crystal	space group	theory	result
Ba2Al4Si3Sn	P-4m2	SG4	volume of the conventional unit cell (10 atoms) 224.2 Å³; volume per atom 22.42 Å³
Cs$_2$BaMn$_4$P$_4$	I4/mmm	r2SCAN+rVV10	unit cell volume 523.4 Å³; number of formula units Z 2; volume per atom 23.79 Å³
In$_3$Se$_2$S$_2$	C2/m	r2SCAN+rVV10	conventional cell volume (Z = 2) 388.2 Å³
ZnHg4Se5	I-4m2	optPBE-vdW	cell volume V 594.2 Å³; number of formula units Z 2
TlNb$_4$O$_5$F	P4/mmm	DFT (PBEsol)	volume of the unit cell 145.2 Å³; number of formula units Z 1
Cu$_3$Sn	P6$_3$/mmc	r2SCAN meta-GGA	unit-cell volume 112.3 Å³; number of atoms in the cell 8
Ti5Fe	Cmmm	HSE06 hybrid DFT	unit-cell volume 187.1 Å³; number of formula units Z 2
HfTiAlN	P6$_3$mc	DFT (PBEsol)	cell volume V (8 atoms) 113.5 Å³